Cs2TlMoF6 (Fm-3m) by r²SCAN+U -> first-neighbor distance r(Mo–F) 2.07 Å, first-neighbor distance r(Tl–F) 2.65 Å, first-neighbor distance r(Cs–F) 3.34 Å
BaWN3 (P2_1/c) by r²SCAN -> N–N nearest-neighbor distance 1.35 Å, first-neighbor distance r(W–N) 1.77 Å, first-neighbor distance r(Ba–N) 2.83 Å
LiBC (P6_3/mmc) by r²SCAN -> first-neighbor distance r(B–C) 1.58 Å, first-neighbor distance r(Li–B) 2.36 Å
Cr2Ni3Pt3 (Pmmm) by r²SCAN -> first-neighbor distance r(Ni–Pt) 2.59 Å, first-neighbor distance r(Cr–Ni) 2.60 Å, first-neighbor distance r(Cr–Pt) 2.61 Å
alpha-CrF4 (P42/mnm) by r²SCAN+U+rVV10 -> first-neighbor distance r(Cr–F) 1.70 Å
AgTaO2F2 (P21/m) by r²SCAN -> first-neighbor distance r(Ta–O) 1.78 Å, first-neighbor distance r(Ta–F) 1.93 Å, first-neighbor distance r(Ag–O) 2.24 Å
InSnF3 (Cmc2_1) by r²SCAN+rVV10 -> first-neighbor distance r(Sn–F) 2.11 Å, first-neighbor distance r(In–F) 2.40 Å
MgSnF4 (C2) by r²SCAN+rVV10 -> first-neighbor distance r(Mg–F) 1.93 Å, first-neighbor distance r(Sn–F) 2.09 Å